MnW$_3$B$_2$C [#63] | DFT-PBE | unit cell volume (28 atoms) 291.5 Å³
Zn$_2$HgMgTe$_4$ [#121] | DFT-PBEsol | unit-cell volume 493.5 Å³ | number of formula units Z 2 | volume per atom 30.84 Å³
Pd$_3$FeO$_6$ [#65] | r2SCAN+U | conventional cell volume 220.4 Å³ | number of formula units Z 2
LuLiO$_2$ [#166] | DFT-r2SCAN | volume of the unit cell (hexagonal axes, 12 atoms) 139.2 Å³ | volume per atom 11.60 Å³
Ge$_3$SiS$_8$ [#1] | optB86b-vdW | unit-cell volume 581.5 Å³ | number of atoms in the cell 24
ZnCdGeO$_4$ [#51] | PBE+D3(BJ) | cell volume V 169.5 Å³ | number of formula units Z 2
Ti4CoCu3 [I4mm] | r2SCAN+rVV10 | unit cell volume 219.3 Å³ | number of formula units Z 2
AlGa$_5$P$_4$As$_2$ [#156] | PET-OMat-S (machine-learned potential) | unit cell volume 266.0 Å³ | number of formula units Z 1
TeAsBr [#156] | r2SCAN+D3(BJ) | conventional cell volume (3 atoms) 85.95 Å³ | volume per atom 28.65 Å³
PdCsBr$_3$ [#221] | DFT-HSE06 | unit cell volume (Z = 1) 146.6 Å³
MoW [#146] | DFT-PBEsol | cell volume V (hexagonal axes) 378.2 Å³ | number of formula units Z 12
IrN$_2$ (iridium pernitride) [#14] | DFT-HSE06 | conventional cell volume 108.8 Å³ | number of atoms in the cell 12